r2SCAN with spin–orbit coupling run on monoclinic RuP4, electron carriers (remark: The undoped crystal's own electrons and holes change the coefficient by 10 μV/K or more up to 10¹⁹ per cm³ at 900 K, and the second set's often at heavier doping and lower temperature too. Those values hang on the gap, and on giving electrons and holes the same relaxation time. r2SCAN usually makes a gap too narrow. HSE06 gives these bands a gap of 1.49 eV) finished: thermopower at 600 K for a doping level of 1e+18 cm⁻³ = -736 μV K⁻¹, thermopower at 600 K for a doping level of 1e+19 cm⁻³ = -540 μV K⁻¹, thermopower at 600 K for a doping level of 1e+20 cm⁻³ = -343 μV K⁻¹, thermopower at 600 K for a doping level of 1e+21 cm⁻³ = -158 μV K⁻¹
HSE06 with spin–orbit coupling run on Ta3SbP6O24 (space group R3, #146), p-type transport (remark: The holes are so heavy that they may hop rather than move in bands, which the calculation assumes) finished: thermopower at 600 K for a doping level of 1e+18 cm⁻³ = 722 μV K⁻¹, thermopower at 600 K for a doping level of 1e+19 cm⁻³ = 523 μV K⁻¹, thermopower at 600 K for a doping level of 1e+20 cm⁻³ = 323 μV K⁻¹, thermopower at 600 K for a doping level of 1e+21 cm⁻³ = 104 μV K⁻¹